orthorhombic Cs₂P₃ [Fmmm, No. 69]; AM05; unit cell volume: 1444 Å³; number of atoms in the cell: 40
tetragonal Al₂Pd₃ [I4/mmm, No. 139]; PET-OMAD-S (machine-learned potential); volume of the unit cell (10 atoms): 141.1 Å³; volume per atom: 14.11 Å³
rhombohedral Cl₆HgK₂Np [R3, No. 146]; r²SCAN+rVV10; cell volume V (hexagonal axes): 1061 Å³; number of atoms in the cell: 30
tetragonal AuK₅O₂Te [P4/mmm, No. 123]; MACE-MPA-0+D3(BJ) (machine-learned potential); unit cell volume: 263.9 Å³; number of formula units Z: 1; volume per atom: 29.32 Å³
orthorhombic Al₅Sc₆Zn [Cmmm, No. 65]; PET-OMat-S (machine-learned potential); unit cell volume (Z = 2): 462.4 Å³
monoclinic F₅Fe₃O₂ [C2, No. 5]; r²SCAN+U; volume of the conventional unit cell (40 atoms): 452.4 Å³
rhombohedral B₆P (boron subphosphide) [R3̄m, No. 166]; revPBE+D3; unit cell volume (hexagonal axes): 357.4 Å³; number of formula units Z: 6
monoclinic Co₃Cu₄Ni [C2, No. 5]; EAM (force field); unit cell volume: 182.6 Å³; number of atoms in the cell: 16
tetragonal ordered Sn₀.₅Si₀.₅O₂ [I4̄, No. 82]; PBE; unit cell volume: 219.6 Å³; number of atoms in the cell: 12
B1 rubidium iodide; r²SCAN; cell volume V (Z = 4): 405.2 Å³; volume per atom: 50.65 Å³
SrEu2BN3 [P4/mmm]; r²SCAN; volume of the conventional unit cell: 116.6 Å³; number of atoms in the cell: 7; volume per atom: 16.66 Å³
tetragonal W₂B (tungsten hemiboride) [I4/mcm, No. 140]; LDA; unit-cell volume (12 atoms): 142.6 Å³